- Sc2Si3 (No. 43), Zr replacing Sc (Zr_{Sc}), 1 in 12: GGA-PBEsol DOS within ~0.4 eV of E_F 0.377 states/eV per atom
- MoB (C2/c), Pt substituting for Mo, 1 in 14: LDA (VWN) DOS within ~0.4 eV of E_F 0.449 states/eV per atom